Calculated properties

We ran r2SCAN meta-GGA on Al₂GeLa₂S₈ (space group No. 36) and found that its rigidity modulus is 26.1 GPa, its Young's modulus (Y) is 67.3 GPa, its Poisson ratio is 0.29, its crystallographic density Dx is 3.70 g cm⁻³, its bulk modulus (K) is 50.5 GPa and its Ranganathan–Ostoja-Starzewski anisotropy index is 0.45.